First-principles data

Calculations on CoPd₃ [I4/mmm] with PET-OMat-S (machine-learned potential) yield a unit cell volume (8 atoms) of 115.1 Å³.
Calculations on Co₂TaSi₂ [I4/mmm] with GGA-PBEsol yield a volume of the conventional unit cell (Z = 2) of 124.0 Å³ and a volume per atom of 12.40 Å³.
With GGA-PBE, we obtain for Ga₂Al₂NSb₃ [Pm] a unit cell volume (Z = 1) of 200.4 Å³ and a volume per atom of 25.05 Å³.
Calculations on Mn₈Si [P1] with r²SCAN yield a unit cell volume of 121.3 Å³ and a number of formula units Z of 1.
With r²SCAN, we obtain for β-silicon nitride a unit cell volume (14 atoms) of 145.6 Å³.
With GGA-PBEsol, we obtain for Rh₂GeTe [P2₁/c] a unit-cell volume of 271.7 Å³ and a number of atoms in the cell of 16.
With r²SCAN, we obtain for LaPd₂GeSb [P4/nmm] a cell volume (10 atoms) of 211.0 Å³.
With GGA-PBEsol, we obtain for Sn₅Ge₃Si₄ [P3m1] a unit-cell volume of 314.8 Å³, a number of formula units Z of 1 and a volume per atom of 26.23 Å³.
Calculations on Be₂GeSiAs₄ [P1] with r²SCAN yield a volume of the conventional unit cell of 310.7 Å³ and a number of formula units Z of 2.
With PET-MAD-S 1.6+D3(BJ) (machine-learned potential), we obtain for aluminum oxide (Al₂O₃) [R3m] a cell volume (hexagonal axes, 15 atoms) of 134.7 Å³.
With r²SCAN, we obtain for PtAuSn₄ [P4/mmm] a cell volume V (Z = 1) of 144.1 Å³ and a volume per atom of 24.02 Å³.
Calculations on La2Zr2BiSb [Fmm2] with PET-OMat-S (machine-learned potential) yield a unit-cell volume of 692.2 Å³ and a number of formula units Z of 4.
Calculations on CsRbSr₂Bi₂ [P4mm] with r²SCAN yield a unit cell volume of 296.6 Å³, a number of formula units Z of 1 and a volume per atom of 49.43 Å³.
Calculations on BaSrAg₂Sb₂ [P-3m1] with GGA-PBEsol yield a cell volume of 173.0 Å³ and a number of formula units Z of 1.
Calculations on In₃SbSe₃ [Pm] with r2SCAN+rVV10 yield a unit cell volume (14 atoms) of 440.2 Å³.
Calculations on La₃As₂Te [Immm] with GGA-PBEsol yield a unit cell volume of 358.3 Å³ and a number of atoms in the cell of 12.